DFT results

Within r2SCAN, the Hf-Cu-Zn compound Hf₂CuZn₁₆ (R3m, rhombohedral) is found to have an energy above hull (E_hull) of 23 meV/atom, an atomisation energy per atom of 2.25 eV atom⁻¹, a density of states at the Fermi level of 0.20 per eV per atom, a bare Sommerfeld coefficient of 9.1 mJ/(mol K²), a calculated density of 8.89 g/cm³ and a formation energy per atom including spin-orbit coupling of -0.131 eV atom⁻¹. Within r2SCAN, the hafnium ruthenium silicide HfRuSi (Ima2, orthorhombic) is found to have an energy above hull (E_hull) of 0.0 meV/atom, an atomisation energy per atom of 6.77 eV atom⁻¹, a density of states at the Fermi level of 0.32 per eV per atom, a bare Sommerfeld coefficient of 2.28 mJ/(mol K²), a calculated density of 11 g/cm³ and a formation energy per atom including spin-orbit coupling of -0.996 eV atom⁻¹. Within r2SCAN, the lead lanthanum protactinium oxide PbLaPaO₂ (I4mm, tetragonal) is found to have an energy above hull (E_hull) of 0.0 meV/atom, an atomisation energy per atom of 6.40 eV atom⁻¹, a density of states at the Fermi level of 0.72 per eV per atom, a bare Sommerfeld coefficient of 8.45 mJ/(mol K²), a calculated density of 9.50 g/cm³ and a formation energy per atom including spin-orbit coupling of -2.673 eV atom⁻¹. the Ca-Au-Ga compound CaAu₄Ga₄ (P4₂/nmc, tetragonal) was studied in r2SCAN, where its energy above hull (E_hull) equals 61 meV/atom, its atomisation energy per atom equals 3.39 eV atom⁻¹, its density of states at the Fermi level equals 0.35 per eV per atom, its bare Sommerfeld coefficient equals 7.47 mJ/(mol K²), its calculated density equals 10.4 g/cm³ and its formation energy per atom including spin-orbit coupling equals -0.393 eV atom⁻¹. Within r2SCAN, the Hf-Nb-Sn compound HfNbSn (P4/nmm, tetragonal) is found to have an energy above hull (E_hull) of 14 meV/atom, an atomisation energy per atom of 5.69 eV atom⁻¹, a density of states at the Fermi level of 0.43 per eV per atom, a bare Sommerfeld coefficient of 3.03 mJ/(mol K²), a calculated density of 10.38 g/cm³ and a formation energy per atom including spin-orbit coupling of -0.339 eV atom⁻¹. Fe2MnGa (I4/mmm) was studied in r2SCAN, where its energy above hull (E_hull) equals 88 meV/atom, its atomisation energy per atom equals 3.90 eV atom⁻¹, its density of states at the Fermi level equals 0.84 per eV per atom, its bare Sommerfeld coefficient equals 7.88 mJ/(mol K²) and its calculated density equals 7.69 g/cm³. Within r2SCAN, Zr4CO (Pnc2) is found to have an energy above hull (E_hull) of 70 meV/atom, an atomisation energy per atom of 6.84 eV atom⁻¹, a density of states at the Fermi level of 0.66 per eV per atom, a bare Sommerfeld coefficient of 9.36 mJ/(mol K²) and a calculated density of 6.61 g/cm³. In experiments on CaAu2Ge2 (I4/mmm), the density is 9.58 g/cm³ (ThCr2Si2 type, X-ray density, X-ray diffraction). CaAu2Ge2 (I4/mmm) was studied in r2SCAN, where its energy above hull (E_hull) equals 40 meV/atom, its atomisation energy per atom equals 3.79 eV atom⁻¹, its density of states at the Fermi level equals 0.28 per eV per atom, its bare Sommerfeld coefficient equals 3.25 mJ/(mol K²), its calculated density equals 9.41 g/cm³ and its formation energy per atom including spin-orbit coupling equals -0.466 eV atom⁻¹. Within r2SCAN, BaSr (P-6m2) is found to have an energy above hull (E_hull) of 0.0 meV/atom, an atomisation energy per atom of 1.95 eV atom⁻¹, a density of states at the Fermi level of 0.53 per eV per atom, a bare Sommerfeld coefficient of 2.48 mJ/(mol K²) and a calculated density of 3.03 g/cm³. Sc₂Mg₂AuHgZn₂ (P4̄m2, tetragonal) was studied in r2SCAN, where its energy above hull (E_hull) equals 5 meV/atom, its atomisation energy per atom equals 2.76 eV atom⁻¹, its density of states at the Fermi level equals 0.29 per eV per atom, its bare Sommerfeld coefficient equals 5.52 mJ/(mol K²), its calculated density equals 7.51 g/cm³ and its formation energy per atom including spin-orbit coupling equals -0.505 eV atom⁻¹. Ba3Pt3Zn (Cmcm) was studied in r2SCAN, where its energy above hull (E_hull) equals 54 meV/atom, its atomisation energy per atom equals 4.29 eV atom⁻¹, its density of states at the Fermi level equals 0.55 per eV per atom, its bare Sommerfeld coefficient equals 9.03 mJ/(mol K²), its calculated density equals 9.27 g/cm³ and its formation energy per atom including spin-orbit coupling equals -0.735 eV atom⁻¹. Within r²SCAN+rVV10, the strontium silver nitride Sr₅Ag₂N (Fmmm, orthorhombic) is found to have an energy above hull (E_hull) of 74 meV/atom, an atomisation energy per atom of 2.94 eV atom⁻¹, a density of states at the Fermi level of 0.68 per eV per atom, a bare Sommerfeld coefficient of 12.88 mJ/(mol K²) and a calculated density of 4.08 g/cm³. Within r²SCAN+rVV10, the cesium palladium gold oxide Cs₅PdAuO₂ (P4/mmm, tetragonal) is found to have an energy above hull (E_hull) of 91 meV/atom, an atomisation energy per atom of 2.77 eV atom⁻¹, a density of states at the Fermi level of 0.73 per eV per atom, a bare Sommerfeld coefficient of 15.48 mJ/(mol K²), a calculated density of 5.17 g/cm³ and a formation energy per atom including spin-orbit coupling of -0.779 eV atom⁻¹. the zirconium tin telluride Zr₅Sn₃Te (P6₃/mcm, hexagonal) was studied in r2SCAN, where its energy above hull (E_hull) equals 47 meV/atom, its atomisation energy per atom equals 5.19 eV atom⁻¹, its density of states at the Fermi level equals 0.32 per eV per atom, its bare Sommerfeld coefficient equals 6.75 mJ/(mol K²), its calculated density equals 7.69 g/cm³ and its formation energy per atom including spin-orbit coupling equals -0.687 eV atom⁻¹. Within r2SCAN, the Sc-Mn-Pt compound ScMnPt₂ (Pmmm, orthorhombic) is found to have an energy above hull (E_hull) of 26 meV/atom, an atomisation energy per atom of 5.68 eV atom⁻¹, a density of states at the Fermi level of 0.33 per eV per atom, a bare Sommerfeld coefficient of 3.12 mJ/(mol K²), a calculated density of 12.5 g/cm³ and a formation energy per atom including spin-orbit coupling of -0.995 eV atom⁻¹. In experiments on Ti0.6Mo0.4 (alloy, Im-3m), the Sommerfeld coefficient is 6.1 mJ/(mol K²) (quenched, nominal composition, low-temperature specific heat). Within r2SCAN, the Ti-Mo compound Ti₃Mo₂ (R3̄m, rhombohedral) is found to have an energy above hull (E_hull) of 0.0 meV/atom, an atomisation energy per atom of 5.16 eV atom⁻¹, a density of states at the Fermi level of 1.16 per eV per atom, a bare Sommerfeld coefficient of 13.65 mJ/(mol K²) and a calculated density of 6.87 g/cm³. Within r2SCAN, the Co-Ni-Pd compound CoNiPd (C2/m, monoclinic) is found to have an energy above hull (E_hull) of 51 meV/atom, an atomisation energy per atom of 4.47 eV atom⁻¹, a density of states at the Fermi level of 0.77 per eV per atom, a bare Sommerfeld coefficient of 5.46 mJ/(mol K²) and a calculated density of 10.15 g/cm³. the Y-Mn-Sn compound Y₄MnSn₈ (Pmm2, orthorhombic) was studied in r2SCAN, where its energy above hull (E_hull) equals 41 meV/atom, its atomisation energy per atom equals 4.08 eV atom⁻¹, its density of states at the Fermi level equals 0.36 per eV per atom, its bare Sommerfeld coefficient equals 10.9 mJ/(mol K²), its calculated density equals 6.75 g/cm³ and its formation energy per atom including spin-orbit coupling equals -0.555 eV atom⁻¹. Within r2SCAN, the barium titanium iridium oxide Ba₂TiIrO₆ (Fm3̄m, cubic) is found to have an energy above hull (E_hull) of 10 meV/atom, an atomisation energy per atom of 5.92 eV atom⁻¹, a density of states at the Fermi level of 0.32 per eV per atom, a bare Sommerfeld coefficient of 7.4 mJ/(mol K²), a calculated density of 7.91 g/cm³ and a formation energy per atom including spin-orbit coupling of -2.643 eV atom⁻¹. the Mg-Rh-Ga compound Mg₄Rh₅Ga (P4/mmm, tetragonal) was studied in r2SCAN, where its energy above hull (E_hull) equals 18 meV/atom, its atomisation energy per atom equals 4.25 eV atom⁻¹, its density of states at the Fermi level equals 0.40 per eV per atom, its bare Sommerfeld coefficient equals 9.4 mJ/(mol K²) and its calculated density equals 7.83 g/cm³. Within r2SCAN, Pt2AlSi (P21/m) is found to have an energy above hull (E_hull) of 104 meV/atom, an atomisation energy per atom of 5.71 eV atom⁻¹, a density of states at the Fermi level of 0.30 per eV per atom, a bare Sommerfeld coefficient of 2.84 mJ/(mol K²), a calculated density of 11.46 g/cm³ and a formation energy per atom including spin-orbit coupling of -0.784 eV atom⁻¹. Within r2SCAN, ThAu4 (C2/m) is found to have an energy above hull (E_hull) of 50 meV/atom, an atomisation energy per atom of 4.50 eV atom⁻¹, a density of states at the Fermi level of 0.40 per eV per atom, a bare Sommerfeld coefficient of 4.70 mJ/(mol K²), a calculated density of 16.11 g/cm³ and a formation energy per atom including spin-orbit coupling of -0.581 eV atom⁻¹. Within r2SCAN, the La-Ni-Au compound La₄Ni₂Au (Cc, monoclinic) is found to have an energy above hull (E_hull) of 37 meV/atom, an atomisation energy per atom of 4.45 eV atom⁻¹, a density of states at the Fermi level of 0.86 per eV per atom, a bare Sommerfeld coefficient of 14.14 mJ/(mol K²), a calculated density of 7.86 g/cm³ and a formation energy per atom including spin-orbit coupling of -0.397 eV atom⁻¹. the calcium indium germanide Ca₄In₃Ge₄ (C2/m, monoclinic) was studied in r2SCAN, where its energy above hull (E_hull) equals 24 meV/atom, its atomisation energy per atom equals 3.41 eV atom⁻¹, its density of states at the Fermi level equals 0.26 per eV per atom, its bare Sommerfeld coefficient equals 6.8 mJ/(mol K²) and its calculated density equals 4.92 g/cm³.